When Sc35FeSb18P18 [P3m1] (element: Fe) is calculated with r2SCAN, contact part, the contact hyperfine field at Fe is 12.1 T.